Within r2SCAN+U, BaNiAtO6 (space group C2, no. 5) (at 300 K) is found to have a cubic forces at classical thermal displacements percent of harmonic of 16, a four phonon percent of heat carrying phonons scattering of 5 and a tunnelling percent of conductivity of 3.
Within r2SCAN+rVV10, CdSnAsP (space group Cc, no. 9) (at 600 K) is found to have a cubic forces at classical thermal displacements percent of harmonic of 25, a four phonon percent of heat carrying phonons scattering of 28 and a tunnelling percent of conductivity of 2.
Within r2SCAN+U, Fe12O13 (space group P1, no. 1) (at 300 K) is found to have a cubic forces at classical thermal displacements percent of harmonic of 19 and a four phonon percent of heat carrying phonons scattering of 5.
Ag2CdSiTeS3 (space group Cm, no. 8) (at 300 K) was studied in DFT (r2SCAN), where its cubic forces at classical thermal displacements percent of harmonic equals 22, its four phonon percent of heat carrying phonons scattering equals 31 and its tunnelling percent of conductivity equals 18.
Zn2TaN3 (space group Cmc21, no. 36) (at 600 K) was studied in DFT (r2SCAN), where its cubic forces at classical thermal displacements percent of harmonic equals 22, its four phonon percent of heat carrying phonons scattering equals 13 and its tunnelling percent of conductivity equals 3.
Within DFT (r2SCAN), LaAuO3 (space group Pbcm) (at 600 K) is found to have a cubic forces at classical thermal displacements percent of harmonic of 21, a four phonon percent of heat carrying phonons scattering of 8 and a tunnelling percent of conductivity of 9.
Ga4TeSe3 (space group P63mc, no. 186) (at 600 K) was studied in r2SCAN+rVV10, where its cubic forces at classical thermal displacements percent of harmonic equals 25, its four phonon percent of heat carrying phonons scattering equals 17 and its tunnelling percent of conductivity equals 1.
ZnAlSbTe (space group R3m, no. 160) (at 600 K) was studied in r2SCAN+rVV10, where its cubic forces at classical thermal displacements percent of harmonic equals 27, its four phonon percent of heat carrying phonons scattering equals 26 and its tunnelling percent of conductivity equals 1.
Mg2NiO3 (space group P-3m1, no. 164) (at 300 K) was studied in r2SCAN+U, where its cubic forces at classical thermal displacements percent of harmonic equals 15, its four phonon percent of heat carrying phonons scattering equals 6 and its tunnelling percent of conductivity equals 1.
Within DFT (r2SCAN), Sr4GaRuO8 (space group Cmmm) (at 300 K) is found to have a cubic forces at classical thermal displacements percent of harmonic of 15, a four phonon percent of heat carrying phonons scattering of 13 and a tunnelling percent of conductivity of 10.
Within DFT (r2SCAN), HZO (HfZrO4) (space group I41md, no. 109) (at 600 K) is found to have a cubic forces at classical thermal displacements percent of harmonic of 19, a four phonon percent of heat carrying phonons scattering of 12 and a tunnelling percent of conductivity of 10.
CaHfS3 (space group Pnma) (at 600 K) was studied in DFT (r2SCAN), where its cubic forces at classical thermal displacements percent of harmonic equals 25, its four phonon percent of heat carrying phonons scattering equals 19 and its tunnelling percent of conductivity equals 27.
U2(C2O4)F6·2H2O (space group C2/c, no. 15) (at 300 K) was studied in r2SCAN+U, where its cubic forces at classical thermal displacements percent of harmonic equals 16.
Within DFT (r2SCAN), OsPS (space group P21/c) (at 600 K) is found to have a cubic forces at classical thermal displacements percent of harmonic of 13, a four phonon percent of heat carrying phonons scattering of 3 and a tunnelling percent of conductivity of 1.
Within DFT (r2SCAN), SnB4O7 (space group Pmn21) (at 600 K) is found to have a cubic forces at classical thermal displacements percent of harmonic of 14, a four phonon percent of heat carrying phonons scattering of 14 and a tunnelling percent of conductivity of 26.
Pr(SO4)(OH) (space group P21/c, no. 14) (at 300 K) was studied in DFT (r2SCAN), where its cubic forces at classical thermal displacements percent of harmonic equals 14.